Computed values

Compound & Symmetry & System & Theory & Result \\
\hline
GaNi2Si3 & P-4m2, no. 115 & (101) face, sites: 2 & RPA, on RPBE's structures & adsorption energy of H in the RPA -0.07 eV \\
HfPd6Th & P6_3/mmc, no. 194 & (0001) face, sites: 2 & RPA, on RPBE's structures & adsorption energy of H in the RPA -0.68 eV; adsorption energy of CO in the RPA -0.69 eV; adsorption energy of H less that of CO in the RPA 0.01 eV \\